First-principles data

PBE run on HgCdS2 (P3m1) finished: Hill-averaged shear modulus GH = 16.36 GPa, E_Hill = 44.43 GPa, C11 = 75.87 GPa, C12 = 44.43 GPa, C13 = 36.21 GPa
PBEsol run on ScAlN2 (P4/nmm), +1.6% biaxial strain in the (001) plane finished: Hill-averaged shear modulus GH = 159.8 GPa, E_Hill = 379.6 GPa, C11 = 398.9 GPa, C12 = 28.05 GPa, C13 = 136.2 GPa